Calculated properties

- monoclinic Y4Ni2Zn3 intermetallic in #10: r²SCAN EFG tensor eigenvalue Vzz for Ni 5.62 ×10²¹ V/m², η of the EFG at Ni 0.54, abs(CQ) for Ni 22.0 MHz, position of the highest-frequency peak in the nickel NQR spectrum 11.5 MHz